Computed values

SnBa2OS3 in Immm, orthorhombic | WC | unit cell volume (Z = 2): 333.2 Å³
SnGeTe2 in Cm, monoclinic | MACE-MPA-0 (machine-learned potential) | unit cell volume: 246.9 Å³ | number of formula units Z: 2
Ir7CoFe4 in Cmmm, orthorhombic | GGA-PBEsol (remark: not the ground state) | unit cell volume: 304.6 Å³ | number of formula units Z: 2
Y8Si3Ge5O28 in P1 | GGA-PBEsol | volume of the conventional unit cell: 556.5 Å³ | number of formula units Z: 1 | volume per atom: 12.65 Å³
Ga2MgBr4 in C2/m, monoclinic | r2SCAN+rVV10 | unit cell volume: 390.0 Å³ | number of atoms in the cell: 14 | volume per atom: 27.86 Å³
V4Ni12Cu3Zn in P4mm | r²SCAN | unit cell volume: 442.4 Å³ | number of formula units Z: 2 | volume per atom: 11.06 Å³
Mg3ZnO4 in Pm-3m | GGA-PBEsol | volume of the conventional unit cell: 75.80 Å³ | number of formula units Z: 1
Na5PS in P4/mmm, tetragonal | PBEsol+D3(BJ) | volume of the conventional unit cell: 142.6 Å³ | number of formula units Z: 1
Sn2LiCl5 in P1, triclinic | HSE | volume of the conventional unit cell (8 atoms): 238.7 Å³
Ga3Ta5C in P63/mcm, hexagonal | r²SCAN | unit-cell volume: 271.6 Å³ | number of atoms in the cell: 18 | volume per atom: 15.09 Å³
V3AlO9 in C2/c, monoclinic | r²SCAN | unit cell volume (52 atoms): 756.1 Å³
Sn2La in Cmmm, orthorhombic | PBE+D3(BJ) | cell volume V: 346.0 Å³ | number of atoms in the cell: 12
VAuGa2 in P4/mmm | r2SCAN-L | unit cell volume: 61.91 Å³ | number of atoms in the cell: 4
RuGeS in Pmn21, orthorhombic | GGA-PBE | volume of the conventional unit cell: 97.02 Å³ | number of atoms in the cell: 6 | volume per atom: 16.17 Å³
Y2SrTe4 in P2/m, monoclinic | r²SCAN | unit cell volume: 259.8 Å³ | number of formula units Z: 1
Ru2TaMg in Fm-3m, cubic | GGA-PBEsol | unit cell volume (16 atoms): 237.7 Å³
Al5Mo in R-3c, rhombohedral | PET-MAD-S 1.6 (machine-learned potential) | unit cell volume (hexagonal axes): 543.0 Å³ | number of atoms in the cell: 36
NbHfCS in P-6m2, hexagonal | r2SCAN+SOC | volume of the unit cell: 114.1 Å³ | number of formula units Z: 2
NiBaO2 in Cmcm, orthorhombic | r²SCAN | unit cell volume (Z = 4): 250.8 Å³ | volume per atom: 15.68 Å³
cubic BP | r2SCAN+U+rVV10 | cell volume V: 93.04 Å³ | number of atoms in the cell: 8
SnPb2S2Se in P-3m1, trigonal | GGA-PBEsol | volume of the unit cell: 155.3 Å³ | number of atoms in the cell: 6 | volume per atom: 25.88 Å³
InCoMn2 in P4mm, tetragonal | r²SCAN | unit cell volume (4 atoms): 60.31 Å³
ZrSi2CGe2 in Imm2, orthorhombic | GGA-PBE | cell volume: 229.3 Å³ | number of atoms in the cell: 12
Pd2TeSeS2 in Pc | GGA-PBEsol (remark: doubtful: it relaxed to a cell whose proportions differ from the given one's by over 8%) | unit cell volume: 253.1 Å³ | number of atoms in the cell: 12 | volume per atom: 21.10 Å³
WCo3B2 in P6/mmm | GGA-PBE | cell volume V: 57.84 Å³ | number of formula units Z: 1 | volume per atom: 9.640 Å³
Hg3Se2Br2 in C2/m | RPBE (remark: it relaxed far from the starting structure) | unit cell volume (56 atoms): 2224 Å³
Al5Co2 in C2/m, monoclinic | GGA-PBE | cell volume: 187.5 Å³ | number of atoms in the cell: 14
Os5MnV4 in Amm2, orthorhombic | PET-OMat-S (machine-learned potential) | volume of the unit cell: 277.5 Å³ | number of atoms in the cell: 20 | volume per atom: 13.88 Å³
Ni3Li2F12 in P2, monoclinic | r²SCAN | cell volume V (Z = 1): 180.2 Å³
YBiPoSe2 in P63mc | optB86b-vdW | cell volume: 306.3 Å³ | number of atoms in the cell: 10 | volume per atom: 30.63 Å³
Pd5MnMg4 in P4/mmm, tetragonal | SevenNet-l3i5 (machine-learned potential) (remark: not the ground state) | conventional cell volume (Z = 1): 159.6 Å³
Co4Ru3NiSi3Ge in Pm, monoclinic | PET-OMat-S (machine-learned potential) | cell volume V: 142.9 Å³ | number of atoms in the cell: 12